Compound & Space group & Case & Method & Remark & Result \\
\hline
CsAgZn$_2$Cl$_6$ & No. 15 & - & r²SCAN+rVV10 & - & volume 27.1 Å³/atom \\
oxygen interstitial defect at the junction of C49-TiSi$_2$(131) with silicon (111) & - & 0.65·10¹⁴ at./cm² & r²SCAN & another sort of site lies lower; an idealized interface; this method failed its lab check & segregation energy (from the interior of Si) -0.71 eV; segregation energy (from the interior of C49-TiSi2) -2.66 eV; shift of the electron barrier (doped less clean) -0.01 eV \\
Sc$_6$Pt$_5$In & No. 65 & - & r²SCAN & - & theoretical band gap 0.00 eV \\
Pa(BH$_4$)$_3$ & No. 226 & - & HSE & - & theoretical band gap 1.03 eV \\